Computed values

Task: estimate the GGA-PBEsol result for Fe3N4 in Fd-3m, cubic (remark: another spin order may be lower).
Answer: total magnetic moment per formula unit 2.88 μB

Q: What does r²SCAN+rVV10 give for Co5Cr in P4/mmm, tetragonal (remark: another spin order may be lower)?
A: The magnetic moment is 8.62 μB/formula unit.

Task: estimate the rev-vdW-DF2 result for Y5CSe4 in R-3m, rhombohedral.
Answer: magnetic moment per formula unit 0.00 μB

Task: estimate the r²SCAN result for AlRh4Mn2Si in P4/mmm, tetragonal.
Answer: total magnetic moment 9.13 μB/formula unit

Task: estimate the r²SCAN result for MnZn4S5 in P3m1, trigonal.
Answer: magnetic moment per formula unit 0.00 μB

Task: estimate the HSE result for GaSr2SbO6 in R3, rhombohedral.
Answer: magnetic moment 0.00 μB per formula unit

Task: estimate the r²SCAN result for Fe2Si in P-3m1, trigonal.
Answer: net magnetic moment 0.00 μB/formula unit

Task: estimate the r²SCAN+rVV10 result for Co2Ge3Te3 in R-3, rhombohedral.
Answer: magnetic moment 0.00 μB per formula unit

Q: What does r²SCAN+rVV10 give for Pb3PF11 in C2/m, monoclinic?
A: The magnetic moment is 0.00 μB per formula unit.

Q: What does r²SCAN give for BePtTh in P-6m2, hexagonal?
A: The total spin moment is 0.00 μB/formula unit.

Q: What does r²SCAN+rVV10 give for U3NaO8 in P-62m, hexagonal?
A: The magnetic moment is 0.00 μB per formula unit.

Task: estimate the GGA-PBEsol result for Ru3VHf2Si3 in Amm2, orthorhombic (remark: another spin order may be lower).
Answer: net magnetisation per formula unit 0.89 μB